According to r2SCAN+rVV10, amorphous Al54Ba25Si16Zr5 oxide (remark: a learned potential made the glass; this method failed its lab check; its conductivities tend to be low) has an AF thermal conductivity at 100 K of 0.338 W/m-K, an AF thermal conductivity at 150 K of 0.470 W/m-K, an AF thermal conductivity at 200 K of 0.564 W/m-K, an AF thermal conductivity at 250 K of 0.632 W/m-K, an AF thermal conductivity at 400 K of 0.748 W/m-K and an AF thermal conductivity at 500 K of 0.787 W/m-K. According to r2SCAN+rVV10, melt-quenched amorphous Si:H (42 at.% H, ρ = 1.881 g/cm³) (remark: a learned potential made the glass; this method failed its lab check; its conductivities tend to be low) has an AF thermal conductivity at 600 K of 0.521 W/m-K. At the r2SCAN+rVV10 level, melt-quenched amorphous Si-Ba-Ge-O (cation ratio Si:Ba:Ge = 73:17:10) (remark: a learned potential made the glass; this method failed its lab check; its conductivities tend to be low) shows an AF thermal conductivity at 600 K of 0.821 W/m-K. At the r2SCAN+rVV10 level, amorphous Al59Si41 oxide (remark: a learned potential made the glass; this method failed its lab check; its conductivities tend to be low) shows an AF thermal conductivity at 600 K of 1.31 W/m-K. At the r2SCAN+rVV10 level, amorphous In17Ge15Se68 (remark: a learned potential made the glass; this method failed its lab check; its conductivities tend to be low) shows an AF thermal conductivity at 600 K of 0.157 W/m-K. At the r2SCAN+rVV10 level, amorphous As27Ge15Se43Te15 (remark: a learned potential made the glass; this method failed its lab check; its conductivities tend to be low) shows an AF thermal conductivity at 600 K of 0.135 W/m-K. According to r2SCAN+rVV10, melt-quenched amorphous germanium-tellurium (24 at.% Ge and 76 at.% Te) (remark: a learned potential made the glass; this method failed its lab check; its conductivities tend to be low) has an AF thermal conductivity at 100 K of 0.117 W/m-K, an AF thermal conductivity at 150 K of 0.121 W/m-K, an AF thermal conductivity at 200 K of 0.122 W/m-K, an AF thermal conductivity at 250 K of 0.123 W/m-K, an AF thermal conductivity at 400 K of 0.124 W/m-K and an AF thermal conductivity at 500 K of 0.124 W/m-K. According to r2SCAN+rVV10, melt-quenched amorphous Si₂₃.₇Al₁₇.₁O₃₁.₄N₂₇.₈ (remark: a learned potential made the glass; this method failed its lab check; its conductivities tend to be low) has an AF thermal conductivity at 600 K of 1.65 W/m-K. According to r2SCAN+rVV10, amorphous Ti38Zr30Nb19Si13 oxide (remark: a learned potential made the glass; this method failed its lab check; its conductivities tend to be low) has an AF thermal conductivity at 600 K of 1.14 W/m-K.